{"formula": "fcc Pd", "xc": "DFT-PBEsol", "volume of the conventional unit cell [Å³]": 58.40, "number of atoms in the cell": 4}
{"formula": "Ag2CaSe2", "sg": "P-3m1", "xc": "DFT-PBEsol", "unit cell volume (5 atoms) [Å³]": 110.8, "volume per atom [Å³]": 22.16}
{"formula": "Pt3Rh", "sg": "Pmmn", "xc": "HSEsol", "conventional cell volume [Å³]": 116.2, "number of formula units Z": 2}
{"formula": "fluorite-type NiSi2", "xc": "DFT (r2SCAN)", "cell volume (Z = 4) [Å³]": 156.0, "volume per atom [Å³]": 13.00}
{"formula": "Co2As", "sg": "I4/mmm", "xc": "r²SCAN-L", "unit cell volume (Z = 2) [Å³]": 77.11}
{"formula": "PtO2", "sg": "Pa-3", "xc": "DFT (LDA)", "unit-cell volume [Å³]": 113.5, "number of atoms in the cell": 12}
{"formula": "CaSn2Cu3O6", "sg": "P4mm", "xc": "r²SCAN+D3(BJ)", "cell volume [Å³]": 175.7, "number of formula units Z": 1}
{"formula": "Ag2SrSiSe4", "sg": "I222", "xc": "r²SCAN+rVV10", "unit cell volume [Å³]": 393.1, "number of formula units Z": 2}
{"formula": "GaHg2NaS4", "sg": "I-42m", "xc": "r²SCAN0+SOC", "volume of the unit cell (Z = 2) [Å³]": 383.6}
{"formula": "ordered AlP0.75As0.25", "sg": "R3m", "xc": "DFT-PBE", "volume of the conventional unit cell (hexagonal axes, 24 atoms) [Å³]": 515.9, "volume per atom [Å³]": 21.50}
{"formula": "Ga2AlIn2Sb5", "sg": "R3m", "xc": "SCAN+rVV10", "unit cell volume (hexagonal axes, 30 atoms) [Å³]": 928.0}
{"formula": "RuSi2", "sg": "Fm-3m", "xc": "DFT-PBEsol", "volume of the conventional unit cell [Å³]": 178.3, "number of atoms in the cell": 12}
{"formula": "In2SbF", "sg": "P4/nmm", "xc": "SevenNet-l3i5 (machine-learned potential)", "unit-cell volume [Å³]": 210.2, "number of atoms in the cell": 8}
{"formula": "ZnScON", "sg": "P3m1", "xc": "DFT (r2SCAN)", "conventional cell volume (4 atoms) [Å³]": 46.12}
{"formula": "Cd7SSe2Te4", "sg": "Cm", "xc": "SevenNet-0 (machine-learned potential)", "cell volume (28 atoms) [Å³]": 921.1, "volume per atom [Å³]": 32.90}
{"formula": "PdP2S6", "sg": "C2", "xc": "HSE06+D3", "conventional cell volume [Å³]": 379.3, "number of formula units Z": 2}
{"formula": "AuScS2", "sg": "R-3m", "xc": "PET-OMat-S (machine-learned potential)", "unit cell volume (hexagonal axes) [Å³]": 233.3, "number of formula units Z": 3}
{"formula": "beta-Y2Si2O7", "sg": "C2/m", "xc": "DFT (r2SCAN)", "unit cell volume [Å³]": 286.7, "number of atoms in the cell": 22}
{"formula": "ZrLaAs", "sg": "I4/mmm", "xc": "DFT (r2SCAN)", "cell volume [Å³]": 299.4, "number of atoms in the cell": 12}
{"formula": "AuPdSrSi2", "sg": "F222", "xc": "DFT-PBEsol", "volume of the conventional unit cell (20 atoms) [Å³]": 373.3}
{"formula": "Na2SiO3", "sg": "Cmc21", "xc": "DFT (r2SCAN)", "volume of the unit cell (24 atoms) [Å³]": 305.8}
{"formula": "Sr2SiF8", "sg": "C2/m", "xc": "PET-MAD-S 1.6 (machine-learned potential)", "volume of the conventional unit cell [Å³]": 310.9, "number of atoms in the cell": 22}
{"formula": "HgLi2S2", "sg": "I4/mmm", "xc": "DFT-PBEsol", "conventional cell volume (10 atoms) [Å³]": 262.8, "volume per atom [Å³]": 26.28}
{"formula": "Mo2Nb2CN", "sg": "P3m1", "xc": "MACE-MPA-0 (machine-learned potential)", "unit cell volume [Å³]": 78.89, "number of atoms in the cell": 6}